Simulation summary

Within r²SCAN, PrPd₄Ag₅ in #123 is found to have a resistivity ρ at 300 K of 8.4 micro-ohm cm.